Within r2SCAN meta-GGA, the (102) surface of NiSi3P4 [I-42m] (no spin) is found to have a workfunction of 4.83 eV.
Within r2SCAN meta-GGA, a (21-2)-oriented surface of tantalum sulfide Ta3S5 [P1] (top layer 3 Ta (out of 5 Ta), then TaS5) is found to have a workfunction of 5.03 eV.